r2SCAN+rVV10 gives RbAgYCl6 [C2, #5] an average Bader charge of Rb of 0.89 e, an average Bader charge of Ag of 0.86 e, an average Bader charge of Y of 2.18 e and an average Bader charge of Cl of -0.66 e.

r²SCAN predicts that Ag4CdSi2S7 [Cc, #9] has an electron effective mass along a direction 9° from [101] of 0.20 m_0, an electron effective mass along a direction 18° from [10−1] of 0.27 m_0 and an effective electron mass in the b direction of 0.28 m_0.

r²SCAN predicts that Ca5Cu2Ag [I4/mcm, #140] has an electron population outside the atomic regions per formula unit of 0.03.

Experiment gives unstrained CrN (NaCl type) an ordered moment of 2.4 μB (for Cr, low temperature, neutron diffraction). HSE gives chromium nitride [I4/mmm, #139] (-3% uniaxial strain along [100]) a highest spin magnetic moment among all atomic sites of 2.668 μB.

r²SCAN gives CaNiAl4 [Cmcm, #63] an enthalpy of formation of -0.43 eV atom⁻¹.

r2SCAN+rVV10 shifted to the HSE06 gap predicts that Rb2NaVSe4 [Fddd, #70] has a long-wavelength index of refraction of 2.19, an ε_inf of 4.80, a 589 nm refractive index of 2.51, a zero-frequency electronic birefringence Δn(0) of 0.033, a refractive-index anisotropy at 589 nm of 0.101 and a photon energy hν at the 1 per micron onset of direct absorption of 2.32 eV.

r²SCAN gives Mg6Ir7Al16 [Fm-3m, #225] a volume of 15.9 Å3/atom.

r2SCAN with HSE06 band edges predicts that amorphous HfO2 with a Co3Sb overlayer (remark: a learned potential made the glass; doubtful) has a p-SBH of 3.226 eV.

HSE predicts that KHgF [P4/nmm, #129] has a theoretical energy band gap of 1.53 eV.

G₀W₀@r2SCAN predicts that MgTi3N4 [Pm-3m, #221] has a G0W0 electron lifetime at 2 eV of 3.0 fs, an inelastic mean free path of electrons at 2 eV from one-shot GW of 0.6 nm, an inelastic mean free path of electrons at 5 eV from one-shot GW of 0.5 nm, a G0W0 quasiparticle lifetime of holes 2 eV below the Fermi level of 10.4 fs and a hot-hole inelastic mean free path λ_h at 2 eV from one-shot GW of 4.0 nm.

HSE gives CsIr(PO4)2 [R-3, #148] a size of the largest magnetic moment inside any iridium atomic sphere of 0.87 μB.

r²SCAN gives La2CrPt3As4 [P-4m2] a DOS at the Fermi level (SOC included) of 0.33 per eV per atom.

DD-RSH-CAM with spin-orbit coupling gives In5As3Se3 [Pmm2, #25] a theoretical lowest direct band-to-band transition energy minus band gap in DD-RSH-CAM of 0.00 eV.

Boltzmann equation in r2SCAN gives Sc2GeP [Cmcm, #63] (remark: without scattering by electrons; metallic, and in good metals electrons carry most of the heat; the lattice part leaves out scattering by electrons, so may be too high) a ratio of κ_L in the most conductive direction to that in the least conductive at room temperature (Boltzmann transport, r²SCAN) of 3.02, a lattice contribution to the thermal conductivity along the least conducting axis at room temperature, calculated by solving the BTE with the r²SCAN functional of 6.04 W/m-K and a mean phonon thermal conductivity at room temperature calculated with the r2SCAN functional of 14.1 W/m-K.

HSE gives holes trapped by the film itself in a-Si0.4N0.4O0.2 (remark: this method failed its lab check in oxides; a learned potential made the glass) a SD of the (+1/0) level above E_V over sites of 0.30 eV.

r²SCAN predicts that a (110)-oriented surface of Fe2AlO4 spinel [Fd-3m, #227] (FeAlO2-terminated, with FeO2 beneath) has a vacuum work function of 3.72 eV.